Q: What does MACE-MPA-0 (machine-learned potential) give for monoclinic CdHg2Te3 (C2)?
A: The unit cell volume is 404.4 Å³ and the number of atoms in the cell is 12.

Task: estimate the r²SCAN result for monoclinic Cu2H2KO10S2 (C2/m).
Answer: cell volume 387.9 Å³ and number of atoms in the cell 34

Task: estimate the r²SCAN+U result for rhombohedral FeMn2MoO6 (R3).
Answer: cell volume (hexagonal axes) 332.4 Å³ and number of atoms in the cell 30

Q: What does LDA give for rhombohedral ordered Sn0.25Si0.25Ge0.5 (R3m)?
A: The cell volume V (hexagonal axes) is 285.3 Å³ and the number of atoms in the cell is 12.

Q: What does HSE give for trigonal Bi3O18Os3Rb2Sc2Ti (P3)?
A: The volume of the conventional unit cell is 387.1 Å³ and the number of formula units Z is 1.

Task: estimate the LDA result for KNa3Ga6 (I4mm).
Answer: volume of the unit cell 457.5 Å³, number of formula units Z 2 and volume per atom 22.87 Å³

Task: estimate the HSE result for LiGaO2 (Pna21).
Answer: cell volume 173.3 Å³ and number of atoms in the cell 16

Q: What does r²SCAN+rVV10 give for tetragonal Be4CdTe5 (I-4m2)?
A: The conventional cell volume is 494.6 Å³ and the number of atoms in the cell is 20.

Q: What does GGA-PBEsol give for trigonal Al2Co (P-3m1)?
A: The unit cell volume (3 atoms) is 39.82 Å³.

Q: What does BLYP give for rhombohedral CuPd (R-3m)?
A: The unit cell volume (hexagonal axes) is 87.93 Å³ and the number of formula units Z is 3.

Q: What does r²SCAN give for orthorhombic La2O4Pr2Se3 (Amm2)?
A: The unit cell volume (Z = 2) is 459.6 Å³.

Q: What does GGA-PBEsol give for tetragonal CoMnPrSi2 (I-4m2)?
A: The volume of the unit cell is 147.8 Å³ and the number of atoms in the cell is 10.

Task: estimate the r²SCAN result for C15 LaRh2.
Answer: volume of the unit cell 447.8 Å³ and number of formula units Z 8

Task: estimate the r²SCAN+U result for wolframite-type FeNbO4.
Answer: conventional cell volume (12 atoms) 131.3 Å³

Q: What does optB86b-vdW give for PbInAlSe3 (P3m1)?
A: The unit-cell volume (6 atoms) is 152.4 Å³.

Q: What does PET-OMAD-S (machine-learned potential) give for cubic La3Se4Y (Pm-3m)?
A: The volume of the conventional unit cell (Z = 1) is 210.1 Å³.

Task: estimate the HSE result for Cu4ZnCdGe2S2Se6 (Cm).
Answer: unit cell volume (32 atoms) 700.2 Å³

Q: What does GGA-PBE give for monoclinic Ag5AuSn2 (Pm)?
A: The conventional cell volume is 157.0 Å³, the number of atoms in the cell is 8 and the volume per atom is 19.62 Å³.

Q: What does GGA-PBE give for cubic PdSc (Pm-3m)?
A: The unit cell volume is 36.40 Å³ and the number of formula units Z is 1.

Task: estimate the r²SCAN result for LuNiP (F-43m).
Answer: cell volume V (12 atoms) 198.5 Å³

Q: What does GAM give for cubic BPt3Zr (Pm-3m)?
A: The volume of the unit cell is 76.97 Å³ and the number of formula units Z is 1.

Q: What does r²SCAN give for orthorhombic Br3CsPb?
A: The conventional cell volume is 769.3 Å³ and the number of formula units Z is 4.

Task: estimate the r²SCAN+U result for hexagonal Cl3KNi (P63/mmc).
Answer: unit-cell volume 240.9 Å³ and number of atoms in the cell 10

Task: estimate the r²SCAN+D4 result for L10 RhTi.
Answer: volume of the conventional unit cell (Z = 1) 29.22 Å³ and volume per atom 14.61 Å³